Computed values

LaHoSeS2 (Pnma, no. 62); DFT-PBE; volume per atom 30.3 Å^3/atom